PBE0 run on β-trisilicon tetranitride, defect pair of a Si-on-N antisite and P substituting for Si (SiN–PSi) (remark: P_Si–Si_N(+2) can rearrange into a lower defect; the host may rearrange around P_Si–Si_N(+2); P_Si–Si_N can rearrange into a lower defect) finished: binding energy Eb (isolated defects minus complex) for (P(Si)–Si(N))²⁺ formed from P(Si)⁺ + Si(N)⁺ = 0.38 eV
PBE0 run on monoclinic HfO2 (space group P21/c), Al on Hf's site next to Zr on Hf's site (remark: the host may rearrange around Al_Hf–Zr_Hf(+1); the host may rearrange around Al_Hf(+1)) finished: binding energy Eb (isolated defects minus complex) for (Al(Hf)–Zr(Hf))⁺ formed from Al(Hf)⁺ + Zr(Hf)⁰ = 0.02 eV
DFT (r2SCAN) run on HfZrO4 (hafnium zirconate) (space group Pc, no. 7), defect pair of Mg substituting for Hf and La substituting for Hf (MgHf–LaHf), chemically ordered alloy (remark: the host may rearrange around Mg_Hf(+1); a lower state of Mg_Hf(+1) may be missing) finished: binding energy Eb (isolated defects minus complex) for (La(Hf)–Mg(Hf))⁰ formed from La(Hf)⁻ + Mg(Hf)⁺ = 1.36 eV
hybrid DFT (HSE06) run on alpha-quartz silicon dioxide, defect pair of Hf substituting for Si and C substituting for Si (HfSi–CSi) (remark: C_Si–Hf_Si can rearrange into a lower defect) finished: binding energy Eb (isolated defects minus complex) for (C(Si)–Hf(Si))⁺ formed from C(Si)⁺ + Hf(Si)⁰ = 0.95 eV, binding energy Eb (isolated defects minus complex) for (C(Si)–Hf(Si))⁰ formed from C(Si)⁰ + Hf(Si)⁰ = 0.71 eV